## Rh4Si3Sb (Pm)
r²SCAN results
energy above the convex hull: 74 meV per atom
atomisation energy per atom: 5.50 eV/atom
density of states at the Fermi level: 0.20 per eV per atom
bare Sommerfeld coefficient: 3.76 mJ/(mol K²)
density: 8.48 g/cm³
SOC-corrected formation energy: -0.707 eV/atom

## monoclinic NiP4 (P2_1/c)
r²SCAN results
energy above the convex hull: 42 meV per atom
atomisation energy per atom: 3.86 eV/atom
density of states at the Fermi level: 0.46 per eV per atom
bare Sommerfeld coefficient: 5.40 mJ/(mol K²)
density: 4.02 g/cm³

## hexagonal Nb3Te4 (P6_3/m)
r²SCAN+DMFT at 600 K with a fixed double counting, paramagnetic results
energy gap from paramagnetic DMFT: 0.0 eV
DMFT mass enhancement 1/Z: 1.10
Sommerfeld constant per formula unit calculated within DMFT: 9.2 mJ/(mol K²)
maximum root-mean-square z component of the instantaneous local moment in DMFT: 1.69 μB
largest long-lived local moment along one axis in paramagnetic DMFT: 0.08 μB
measured: band gap 0 eV (Nb3Te4 type, a metal, no gap), Sommerfeld coefficient 18.69 mJ/(mol K²)

## CuCoP metallic glass (atomic ratio Cu:Co:P = 67:22:11)
r²SCAN results
remark: a learned potential made the glass; the alloy has partly unmixed; some cells are partly ordered
S_vib at T = 300 K: 3.91 k_B per atom
zero-point energy (ZPE): 33.9 meV per atom